DFT results

When Au$_2$Ca$_5$Pt$_2$ [No. 64] is calculated with DFT (r2SCAN), the interband contribution to ε$_2$ at 3 eV is 5.2 and the interband contribution to ε$_2$ at 5 eV is 4.9.
When Ca$_3$MgPd$_8$ [No. 160] is calculated with DFT (r2SCAN), the interband contribution to ε$_2$ at 3 eV is 9.8 and the interband contribution to ε$_2$ at 5 eV is 5.0.
We ran DFT (r2SCAN) on TiVCo [Cmcm] and found that its interband contribution to ε$_2$ at 3 eV is 25 and its interband contribution to ε$_2$ at 5 eV is 9.4.
We ran DFT (r2SCAN) on BaGe$_2$Ni$_2$ [No. 12] and found that its interband contribution to ε$_2$ at 3 eV is 8.1 and its interband contribution to ε$_2$ at 5 eV is 6.7.
When CoGa$_2$Ni [No. 123] is calculated with DFT (r2SCAN), the interband contribution to ε$_2$ at 3 eV is 9.4 and the interband contribution to ε$_2$ at 5 eV is 11.
When TiV2Pt [P42/mmc] is calculated with DFT (r2SCAN), the interband contribution to ε$_2$ at 0.5 eV is 95, the interband contribution to ε$_2$ at 0.75 eV is 69, the interband contribution to ε$_2$ at 1 eV is 54, the interband contribution to ε$_2$ at 1.25 eV is 56, the interband contribution to ε$_2$ at 1.5 eV is 52 and the interband contribution to ε$_2$ at 2 eV is 32.
We ran DFT (r2SCAN) on MgPt$_2$SrTi [No. 119] and found that its interband contribution to ε$_2$ at 0.5 eV is 62, its interband contribution to ε$_2$ at 0.75 eV is 41, its interband contribution to ε$_2$ at 1 eV is 27, its interband contribution to ε$_2$ at 1.25 eV is 16, its interband contribution to ε$_2$ at 1.5 eV is 18 and its interband contribution to ε$_2$ at 2 eV is 15.
When Zr2ZnP [Amm2] is calculated with DFT (r2SCAN), the interband contribution to ε$_2$ at 3 eV is 14 and the interband contribution to ε$_2$ at 5 eV is 9.8.
When CaCuGe$_3$ [No. 12] is calculated with DFT (r2SCAN), the interband contribution to ε$_2$ at 3 eV is 16 and the interband contribution to ε$_2$ at 5 eV is 7.7.
We ran DFT (r2SCAN) on AuRhScZn [No. 119] and found that its interband contribution to ε$_2$ at 3 eV is 15 and its interband contribution to ε$_2$ at 5 eV is 9.4.
We ran DFT (r2SCAN) on D022 niobium trialuminide [No. 139] and found that its interband contribution to ε$_2$ at 3 eV is 33 and its interband contribution to ε$_2$ at 5 eV is 16.
When BiGaPd$_2$ [No. 59] is calculated with DFT (r2SCAN), the interband contribution to ε$_2$ at 0.5 eV is 54, the interband contribution to ε$_2$ at 0.75 eV is 39, the interband contribution to ε$_2$ at 1 eV is 36, the interband contribution to ε$_2$ at 1.25 eV is 30, the interband contribution to ε$_2$ at 1.5 eV is 28 and the interband contribution to ε$_2$ at 2 eV is 17.